Crystal & Case & Functional & Remark & Result & expt. \\
\hline
MgPd(110)/CdTe(110) Schottky contact & - & r2SCAN+rVV10 with HSE06 band edges & this method failed a lab check: a barrier's change between two metals on one substrate & n-SBH 0.294 eV; p-SBH 0.997 eV & - \\
Au(110)/cubic HfO2(110) Schottky contact & - & r2SCAN+rVV10 with HSE06 band edges & this method failed a lab check: a barrier's change between two metals on one substrate & n-SBH 2.78 eV; p-SBH 2.65 eV & Au on HfO2: Schottky barrier for electrons 3.7 eV (ALD film on (100) Si, internal photoemission) \\
Lu on InGaP2(110) & - & r2SCAN with HSE06 band edges & this method failed a lab check: a barrier's change between two contacts on one III–V crystal; this method failed a lab check: a barrier's change between two nitrides or other such compounds on Si or Ge & n-SBH 0.684 eV; p-SBH 1.05 eV & - \\
MoSi2 on Si(001), with segregated Pd & - & r2SCAN with HSE06 band edges & this method failed its lab check & n-SBH 0.58 eV; p-SBH 0.54 eV & - \\
interface between a-Al0.7Zr0.3O1.2N0.3 and Ge & - & r2SCAN with hybrid band edges & a learned potential made the glass; this method failed its lab check & CBO (barrier for electrons) 2.016 eV; VBO (barrier for holes) 2.547 eV & - \\
MoP(10-10)/cubic GaN(100) Schottky contact & - & r2SCAN+rVV10 with HSE06 band edges & this method failed a lab check: a barrier's change between two metals on one substrate & n-SBH 0.63 eV; p-SBH 2.37 eV & - \\
RuO2(110)/1L-SnS contact & - & r2SCAN+rVV10 with HSE06 band edges & the sheet didn't stay whole; this method failed a lab check: a barrier's change between two contacts, against spectra & n-SBH 1.19 eV; p-SBH 0.948 eV & - \\
Cr(110) on MgWO4(010) (wolframite structure) & - & r2SCAN+rVV10 with HSE06 band edges & - & n-SBH 0.64 eV & - \\
Mg(10-10)/1L-MoSe2 contact & - & r2SCAN+rVV10 with HSE06 band edges & this method failed a lab check: a barrier's change between two contacts, against spectra & n-SBH 0.494 eV; p-SBH 1.312 eV & - \\
Pm-3m FeRh(100) on P3121 Te(10-10) & - & r2SCAN+rVV10 with HSE06 band edges & this method failed a lab check: a barrier's change between two metals on one substrate & n-SBH 0.361 eV; p-SBH 0.0507 eV & - \\
Co on Si(110) & - & r2SCAN with HSE06 band edges & - & n-SBH 0.649 eV; p-SBH 0.470 eV & Co on Si: Schottky barrier for electrons 0.6 eV (n-type, electrodeposited Co, ideality factor 1.2, J-V thermionic emission) \\
Fd-3m LaRu2(100) on I4/mmm Ba2HfS4(001) & - & r2SCAN+rVV10 with HSE06 band edges & this method failed a lab check: a barrier's change between two metals on one substrate & n-SBH -0.71 eV; p-SBH 2.34 eV & - \\
Fd-3m ScNi2(111) on P4/nmm LaCuOSe(101) & - & r2SCAN+rVV10 with HSE06 band edges & this method failed a lab check: a barrier's change between two metals on one substrate & n-SBH 1.51 eV; p-SBH 1.12 eV & - \\
Pd(110)/1L-MoTe2 contact & - & r2SCAN+rVV10 with HSE06 band edges & this method failed a lab check: a barrier's change between two contacts, against spectra & n-SBH 0.838 eV; p-SBH 0.538 eV & - \\
Ta3B2(110)/SiO2(101) (P41212) Schottky contact & - & r2SCAN+rVV10 with HSE06 band edges & this method failed a lab check: a barrier's change between two metals on one substrate & n-SBH 2.27 eV; p-SBH 5.28 eV & - \\
P6/mmm VB2(10-11) on F-43m CdS(110) & - & r2SCAN+rVV10 with HSE06 band edges & this method failed a lab check: a barrier's change between two metals on one substrate & n-SBH -0.347 eV; p-SBH 2.46 eV & - \\
HfSi(001)/SrTa4O11(11-22) Schottky contact & - & r2SCAN+rVV10 with HSE06 band edges & this method failed a lab check: a barrier's change between two metals on one substrate & n-SBH 0.55 eV; p-SBH 4.36 eV & - \\
Nb4AlC3(0001)/BaZnOS(010) Schottky contact & - & r2SCAN+rVV10 with HSE06 band edges & this method failed a lab check: a barrier's change between two metals on one substrate & n-SBH 0.71 eV; p-SBH 2.67 eV & - \\
Au(110)/RbYS2(10-14) Schottky contact & - & r2SCAN+rVV10 with HSE06 band edges & this method failed a lab check: a barrier's change between two metals on one substrate & n-SBH 1.02 eV; p-SBH 2.20 eV & - \\
Zr5Si3(0001)/InSe(0001) (P-6m2) Schottky contact & - & r2SCAN+rVV10 with HSE06 band edges & this method failed a lab check: a barrier's change between two metals on one substrate & n-SBH 0.51 eV; p-SBH 0.60 eV & - \\
HfPt3/6H-SiC(000-1) interface & - & r2SCAN with HSE06 band edges & this method failed its lab check & n-SBH 1.03 eV; p-SBH 1.88 eV & - \\
interface between a-Si0.6Al0.4O1.8 and 1L-MoS2 & - & r2SCAN with hybrid band edges & a learned potential made the glass; this method failed its lab check & CBO (barrier for electrons) 2.499 eV; VBO (barrier for holes) 4.121 eV & - \\
Cu3Sn(100)/YFeO3(110) Schottky contact & - & r2SCAN+rVV10 with HSE06 band edges & this method failed a lab check: a barrier's change between two metals on one substrate & n-SBH 0.97 eV; p-SBH 2.66 eV & - \\
RuO2(110)/YPO4(110) Schottky contact & - & r2SCAN+rVV10 with HSE06 band edges & this method failed a lab check: a barrier's change between two metals on one substrate & n-SBH 5.11 eV; p-SBH 2.76 eV & - \\
Nb2Se(001)/BaMg2P2(10-11) Schottky contact & - & r2SCAN+rVV10 with HSE06 band edges & this method failed a lab check: a barrier's change between two metals on one substrate & n-SBH 0.791 eV; p-SBH 0.965 eV & - \\
Lu on Ge(111) & - & r2SCAN with HSE06 band edges & - & n-SBH 0.252 eV; p-SBH 0.401 eV & - \\
Au(110)/AgInS2(110) Schottky contact & - & r2SCAN+rVV10 with HSE06 band edges & this method failed a lab check: a barrier's change between two metals on one substrate & n-SBH 0.576 eV; p-SBH 0.878 eV & - \\
Ag(100)/1L-GeSe contact & - & r2SCAN+rVV10 with HSE06 band edges & this method failed a lab check: a barrier's change between two contacts, against spectra & n-SBH 0.713 eV; p-SBH 1.16 eV & - \\
C49-TiSi2(131)/Si(111) interface with C substituted for Si & 1.3×10¹⁴ per cm² & r2SCAN & another sort of site lies lower; an idealized interface; this method failed its lab check & electron Schottky barrier height 0.65 eV; barrier height for hole injection from the contact 0.13 eV & - \\
K(110)/Be2C(111) Schottky contact & - & r2SCAN+rVV10 with HSE06 band edges & this method failed a lab check: a barrier's change between two metals on one substrate & n-SBH 0.0973 eV; p-SBH 1.81 eV & - \\
interface between a-Si0.7Sc0.3O1.85 and GaN & - & r2SCAN with hybrid band edges & a learned potential made the glass; this method failed a lab check: barrier for electrons & CBO (barrier for electrons) 3.34 eV & - \\
Im-3m Ta(110) on R3m MoS2(0001) & - & r2SCAN+rVV10 with HSE06 band edges & this method failed a lab check: a barrier's change between two metals on one substrate & n-SBH 0.70 eV; p-SBH 0.71 eV & - \\